Calculated properties

DFT (r2SCAN) predicts that a helium interstitial defect (He_{i}) in L12 hafnium trialuminide (remark: in a cell of 16 atoms) has an E_b of one added He atom of -2.80 eV and a change in cell volume induced by one extra helium atom of 7.6 Å³. DFT (r2SCAN) predicts that a helium interstitial defect (He_{i}) in BeAl4B2O10 (space group P21/c) has an E_b of one added He atom of -2.40 eV, a change in cell volume induced by one extra helium atom of 5.8 Å³ and a total magnetic moment of the cell with one extra He atom relative to the pristine cell of 0.00 μ_B.